Computed values

Mn5SO12H8 [P-1] was studied in r2SCAN+U, where its 3d-projected electron count per Mn site in the occupied bands equals 5.2, its occupied Mn 3d band center relative to the valence band maximum equals -2.57 eV, its 1s-projected electron count per H site in the occupied bands equals 0.3, its occupied H 1s band center relative to the valence band maximum equals -7.29 eV, its 3p-projected electron count per S site in the occupied bands equals 1.2 and its occupied S 3p band center relative to the valence band maximum equals -8.20 eV.